r2SCAN+SOC run on rhombohedral Lu2InSe (R-3m, no. 166), at the lattice parameters of Sc2InSe finished: near-Fermi-level density of states (DOS, window half-width ≈ 0.2 eV) = 0.394 states/eV per atom, mean Fermi velocity ⟨vF⟩ = 5.714 10⁵ m/s
r2SCAN+U run on melilite-type Ba2FeGe2O7 finished: largest magnetic moment from the spin density integrated over an atomic sphere = 3.36 μ_B, average spin splitting in the highest 1 eV of occupied states = 0.000 eV, avg. spin splitting (CBM to CBM + 1 eV) = 0.00 eV